DFT results

DFT-r2SCAN predicts that pseudowollastonite-type barium metagermanate has an E above hull of 0.0 meV atom⁻¹, a cohesive energy of 5.39 eV per atom and a ρ of 4.68 g cm⁻³. In the lab, BaGeO3 (hexagonal) shows a density of 4.73 g/cm³. r²SCAN+rVV10 predicts that ZnIn (R-3m) has a magnetization M of 0.00 μB/atom. DFT-r2SCAN predicts that the zirconium iron phosphide ZrFeP (P-62m) has an average atomic basin volume of zirconium from Bader analysis of 12.9 Å^3, an average atomic basin volume of iron from Bader analysis of 12.6 Å^3 and an average atomic basin volume of phosphorus from Bader analysis of 17.9 Å^3. r²SCAN+U and HSE06 gives Ba3CrZr2O9 (C2/m) a clamped-ion dielectric permittivity ε(∞) of 4.87, an ionic contribution to the dielectric constant of 55.3, a n of 2.21, a birefringence of 0.084, a below-gap reflectance of 0.141 and an electronic polarizability of 27.9 Å³ per formula unit.